DFT results

When an orthorhombic CdCu2SiSe4(010) slab (space group Pmn2_1) (2 Se termination above 2 Cu) is calculated with r²SCAN, the surface energy is 0.19 J m⁻².

We ran HSE06 + spin-orbit coupling on p-type conduction in rhombohedral UO2F2 (space group R-3m) and found that its Seebeck coefficient at 900 K and a carrier concentration of 1e+18 cm⁻³ is 800 μV K⁻¹, its Seebeck coefficient at 900 K and a carrier concentration of 1e+19 cm⁻³ is 602 μV K⁻¹, its Seebeck coefficient at 900 K and a carrier concentration of 1e+20 cm⁻³ is 404 μV K⁻¹ and its Seebeck coefficient at 900 K and a carrier concentration of 1e+21 cm⁻³ is 210 μV K⁻¹.

We ran r²SCAN on orthorhombic NiMo5V6 (space group Immm) and found that its average volume of vanadium atoms by Bader partitioning is 10.6 Å³, its average volume of molybdenum atoms by Bader partitioning is 17.6 Å³ and its average volume of nickel atoms by Bader partitioning is 15.2 Å³.

When Pca21 ZrO2(110) on R-3c IrF3(10-14) is calculated with r2SCAN+rVV10 with HSE06 band edges, the VBO (ZrO2 relative to IrF3) is -1.54 eV and the CBO (ZrO2 relative to IrF3) is 0.73 eV.